DFT results

## Ir₃Co [Imm2]
DFT-r2SCAN results
energy above the ground-state hull: 2 meV per atom
crystal binding energy relative to isolated atoms: 6.52 eV per atom
DOS at the Fermi level: 0.71 per eV per atom
bare electronic specific heat coefficient γ: 6.72 mJ/(mol K²)
mass per unit volume: 19.39 g cm⁻³
DFT+SOC formation energy: 0.001 eV per atom

## IrNi₈ [I4/mmm]
DFT-r2SCAN results
C_V at 50 K: 36.0 J/(mol K)
C_V at 100 K: 119.7 J/(mol K)
C_V at 200 K: 188.1 J/(mol K)
C_V at 298 K: 207.0 J/(mol K)
C_V at 600 K: 219.6 J/(mol K)
C_V at 1000 K: 223.2 J/(mol K)

## Pd₃BaGe [Imma]
DFT-r2SCAN results
energy above the ground-state hull: 28 meV per atom
crystal binding energy relative to isolated atoms: 4.30 eV per atom
DOS at the Fermi level: 0.43 per eV per atom
bare electronic specific heat coefficient γ: 5.10 mJ/(mol K²)
mass per unit volume: 8.07 g cm⁻³

## Ba3Cu2Ga2 [C2/m]
DFT-r2SCAN results
energy above the ground-state hull: 88 meV per atom
crystal binding energy relative to isolated atoms: 3.01 eV per atom
DOS at the Fermi level: 0.62 per eV per atom
bare electronic specific heat coefficient γ: 10.29 mJ/(mol K²)
mass per unit volume: 5.25 g cm⁻³

## AlNiSb [P3m1]
PET-MAD, harmonic, on a structure that the potential relaxed and DFT didn't results
ω_upper/ω_lower of the lowest phonon gap (MLIP, 1 if none): 1
zero-point energy from a machine-learned potential: 34.4 meV per atom
MLIP vibrational entropy S_vib at 298 K: 100.5 J/(mol K)

## ZnTiN2 [I-42d]
DFT-r2SCAN results
phonon entropy at 50 K: 3.6 J/(mol K)
phonon entropy at 100 K: 16.4 J/(mol K)
phonon entropy at 200 K: 45.2 J/(mol K)
phonon entropy at 298 K: 71.2 J/(mol K)
phonon entropy at 600 K: 129.2 J/(mol K)
phonon entropy at 1000 K: 177.6 J/(mol K)

## PdPtSi [P-62m]
DFT-r2SCAN results
energy above the ground-state hull: 13 meV per atom
crystal binding energy relative to isolated atoms: 5.55 eV per atom
DOS at the Fermi level: 0.18 per eV per atom
bare electronic specific heat coefficient γ: 1.23 mJ/(mol K²)
mass per unit volume: 12.66 g cm⁻³
DFT+SOC formation energy: -0.714 eV per atom

## pyrite-type ZnSe₂ [Pa3̄], element: Zn
r2SCAN, harmonic, at constant volume results
C_v (r2SCAN, harmonic, T = 298 K): 71.7 J/(mol K)

## ordered NiGa₀.₅Al₀.₅ [P6₃/mmc]
PBEsol+DMFT results
γ: 2.460 mJ/(mol K²)

## Ga₄Pt₃NiCa₂ [P4̄m2]
DFT-r2SCAN results
energy above the ground-state hull: 17 meV per atom
crystal binding energy relative to isolated atoms: 4.56 eV per atom
DOS at the Fermi level: 0.45 per eV per atom
bare electronic specific heat coefficient γ: 10.6 mJ/(mol K²)
mass per unit volume: 9.14 g cm⁻³
DFT+SOC formation energy: -0.821 eV per atom

## 1T-NbTe₂ [P3̄m1]
r2SCAN+rVV10 results
energy above the ground-state hull: 33 meV per atom
crystal binding energy relative to isolated atoms: 4.44 eV per atom
DOS at the Fermi level: 0.57 per eV per atom
bare electronic specific heat coefficient γ: 4.05 mJ/(mol K²)
mass per unit volume: 7.09 g cm⁻³
DFT+SOC formation energy: -0.509 eV per atom
observed: NbTe2 (C2/m): Sommerfeld coefficient 3 mJ/(mol K²), density 7.6 g/cm³

## CuCaSr₂Ba [P4/mmm]
DFT-r2SCAN results
energy above the ground-state hull: 97 meV per atom
crystal binding energy relative to isolated atoms: 2.27 eV per atom
DOS at the Fermi level: 0.83 per eV per atom
bare electronic specific heat coefficient γ: 9.80 mJ/(mol K²)
mass per unit volume: 2.93 g cm⁻³